Simulation summary

Na$_6$Co(SO$_4$)$_4$·4H$_2$O (No. 2) by r²SCAN+U => Co 3d orbital occupancy per atom 7.2, occupied Co 3d band center relative to the valence band maximum -1.91 eV, H 1s orbital occupancy per atom 0.4, occupied H 1s band center relative to the valence band maximum -7.38 eV, S 3p orbital occupancy per atom 1.2, occupied S 3p band center relative to the valence band maximum -6.10 eV
SrNi3 (Pmmn) by r²SCAN => Ni 3d orbital occupancy per atom 8.9, Ni 3d-band center vs. E$_F$ (occupied states) -1.85 eV
K$_3$TlU$_2$Se$_6$ (No. 12) by r²SCAN+rVV10 => U 5f orbital occupancy per atom 2.9, occupied U 5f band center relative to the valence band maximum -0.70 eV, Se 4p orbital occupancy per atom 4.6, occupied Se 4p band center relative to the valence band maximum -2.25 eV
C$_{14}$H$_{26}$NiO$_6$ (No. 2) by r²SCAN+rVV10 => O 2p orbital occupancy per atom 4.7, occupied O 2p band center relative to the valence band maximum -4.74 eV
orthorhombic perovskite CaCoO3 (Pnma) by r²SCAN+U => Co 3d orbital occupancy per atom 6.8, Co 3d-band center vs. E$_F$ (occupied states) -4.56 eV, O 2p orbital occupancy per atom 5.1, O 2p-band center vs. E$_F$ (occupied states) -2.35 eV
Ni$_8$In$_2$As (No. 123) by r²SCAN => Ni 3d orbital occupancy per atom 8.9, Ni 3d-band center vs. E$_F$ (occupied states) -1.66 eV, In 5s orbital occupancy per atom 1.3, In 5s-band center vs. E$_F$ (occupied states) -6.70 eV, In 5p orbital occupancy per atom 2.5, In 5p-band center vs. E$_F$ (occupied states) -3.85 eV
CaAg$_3$Al$_5$ (No. 63) by r²SCAN => Ag 4d orbital occupancy per atom 9.7, Ag 4d-band center vs. E$_F$ (occupied states) -5.98 eV, Al 3p orbital occupancy per atom 2.5, Al 3p-band center vs. E$_F$ (occupied states) -3.49 eV
Rh$_3$AgZn$_4$ (No. 123) by r²SCAN => Rh 4d orbital occupancy per atom 8.8, Rh 4d-band center vs. E$_F$ (occupied states) -2.01 eV, Ag 4d orbital occupancy per atom 9.8, Ag 4d-band center vs. E$_F$ (occupied states) -5.37 eV, Zn 3d orbital occupancy per atom 10, Zn 3d-band center vs. E$_F$ (occupied states) -7.06 eV
NiMn$_2$Ti$_3$(PO$_4$)$_6$ (No. 146) by r²SCAN+U => Ni 3d orbital occupancy per atom 8.2, occupied Ni 3d band center relative to the valence band maximum -1.89 eV, Mn 3d orbital occupancy per atom 5.1, occupied Mn 3d band center relative to the valence band maximum -2.08 eV, Ti 3d orbital occupancy per atom 1.9, occupied Ti 3d band center relative to the valence band maximum -4.63 eV
Y$_2$Sc$_2$Ge$_2$O (No. 139) by r²SCAN => Y 4d orbital occupancy per atom 2.0, Y 4d-band center vs. E$_F$ (occupied states) -2.32 eV, Sc 3d orbital occupancy per atom 1.7, Sc 3d-band center vs. E$_F$ (occupied states) -3.02 eV, Ge 4s orbital occupancy per atom 1.4, Ge 4s-band center vs. E$_F$ (occupied states) -8.79 eV
Ni$_3$Mn$_2$W(PO$_4$)$_6$ (No. 1) by r²SCAN+U => Ni 3d orbital occupancy per atom 8.1, occupied Ni 3d band center relative to the valence band maximum -2.47 eV, Mn 3d orbital occupancy per atom 5.0, occupied Mn 3d band center relative to the valence band maximum -2.95 eV, W 5d orbital occupancy per atom 3.0, occupied W 5d band center relative to the valence band maximum -6.20 eV
Hf4IrPd (P4/mcc) by r²SCAN => Hf 5d orbital occupancy per atom 3.0, Hf 5d-band center vs. E$_F$ (occupied states) -1.93 eV, Ir 5d orbital occupancy per atom 7.9, Ir 5d-band center vs. E$_F$ (occupied states) -3.64 eV, Pd 4d orbital occupancy per atom 9.1, Pd 4d-band center vs. E$_F$ (occupied states) -4.13 eV